First-principles data

AlW4S8 [F-43m]
functional: r2SCAN
net spin moment μS from a spin-orbit calculation: 0.21 μB per formula unit

In6SbO12 [R-3]
functional: r2SCAN
net spin moment μS from a spin-orbit calculation: 1.00 μB per formula unit

Pu4C2Cl5 [Immm]
functional: r2SCAN
net spin moment μS from a spin-orbit calculation: 10.51 μB per formula unit